Simulation summary

r2SCAN, with independent particles run on NbNi2Zn (Pmmn) finished: film extinction coefficient at 365 nm = 3.32, optical constant n of the film at a wavelength of 365 nm = 3.18